DFT results

| Crystal | Space group | Theory | Result |
|---|---|---|---|
| Au3 Pd3 Ti2 | R32, No. 155 | r²SCAN | EFG V_zz (Ti) 0.20 ×10²¹ V/m²; asymmetry parameter η of the Ti EFG tensor 0.00; absolute value of the nuclear quadrupole coupling constant of titanium 1.17 MHz; highest zero-field quadrupole resonance frequency of the Ti nuclei 0.251 MHz; EFG V_zz (Pd) -6.30 ×10²¹ V/m²; asymmetry parameter η of the Pd EFG tensor 0.02 |
| Co10 Cr1 Ge5 Ti4 | R-3m, No. 166 | r²SCAN | EFG V_zz (Cr) 0.16 ×10²¹ V/m²; asymmetry parameter η of the Cr EFG tensor 0.00; absolute value of the nuclear quadrupole coupling constant of chromium 0.573 MHz; highest zero-field quadrupole resonance frequency of the Cr nuclei 0.287 MHz |